Computed values

Q: What does DFT-r2SCAN give for Tb4ZnSe3 (I4/mmm) (remark: 4f moments left out)?
A: The total magnetic moment per atom is 0.0 μB/atom.

Q: What does DFT-PBEsol give for Na3Bi2SbTe6 (C2/m) (remark: doubtful: it relaxed to a cell whose proportions differ from the given one's by over 8%)?
A: The one-third of the trace of the high-frequency dielectric tensor is 14.64 and the n∞ (orientational average) is 3.826.

Task: estimate the DFT-r2SCAN result for GdLu3S6 (P21/m).
Answer: opposite-spin valence band edge below the VBM 0.01 eV and opposite-spin conduction band edge above the CBM 0.19 eV

Task: estimate the GFN1-xTB (tight binding) result for Ga3Al2BAs6 (P3m1) (under biaxial strain of +0.8% in the (0001) plane).
Answer: lowest Γ-point phonon frequency excluding acoustic modes (imaginary reported as negative) 32.68 cm^-1

Q: What does DFT-r2SCAN give for Fe3In2S2 (R-3m)?
A: The elastic tensor component C11 is 137 GPa, the elastic tensor component C12 is 35.0 GPa, the elastic tensor component C13 is 27.2 GPa, the elastic tensor component C33 is 85.3 GPa, the elastic tensor component C44 is 37.2 GPa and the elastic tensor component C14 is -6.2 GPa.

Task: estimate the DFT-r2SCAN result for chalcopyrite MgSnAs2 (I-42d) (remark: signs depend on the cell's orientation).
Answer: SHG tensor component d14 109 pm/V

Q: What does r2SCAN+rVV10 shifted to the HSE06 gap give for YAg3Sc2Te6 (C2/m)?
A: The long-wavelength refractive index is 3.24, the ion-clamped dielectric constant is 10.5, the real refractive index (589 nm) is 4.24, the Δn (long-wavelength limit) is 0.154, the birefringence at a wavelength of 589 nm is 0.591 and the photon energy at which the direct absorption coefficient reaches 1 μm⁻¹ is 1.74 eV.

Task: estimate the DFT-r2SCAN result for CaLaCrMoO6 (Pc).
Answer: average spin moment per Cr atom including induced moments 2.8 μ_B and average spin moment per Mo atom including induced moments 1.8 μ_B

Q: What does r2SCAN shifted to the HSE06 gap give for AlVO4-type aluminum orthophosphate?
A: The photon energy at which the direct absorption coefficient reaches 1 μm⁻¹ is 8.60 eV, the theoretical absorption onset relative to the band gap is 0.89 eV, the photon energy at which the direct absorption coefficient reaches 10 μm⁻¹ is 9.47 eV, the α at 589 nm (direct transitions only) is 0.00 per μm and the limiting efficiency of a 0.5-micrometre-thick solar cell based on the direct absorption spectrum is 0.0 %.

Task: estimate the DFT-r2SCAN result for CaBi2O4 (C2/m) (300 K).
Answer: third- to second-order force ratio F3/F2 in percent at classical thermal displacements 16, percentage share of four-phonon interactions in the scattering of heat-conducting phonons 10 and tunnelling contribution as a percentage of thermal conductivity 8

Q: What does r2SCAN+rVV10 give for a film of InGa3N4 (010) [wurtzite (11-20)] on MgGeAs2 (100)?
A: The interface separation energy is 1.47 J/m², the shortest distance across the interface is 1.88 Å and the interface dipole potential step ΔV is 0.62 eV.

Task: estimate the MACE-MPA-0 (machine-learned potential) result for HfZrTa2Ge2 (I4mm) (+1% uniaxial strain along [110], other dimensions held).
Answer: lowest Γ-point phonon frequency excluding acoustic modes (imaginary reported as negative) 82.05 cm^-1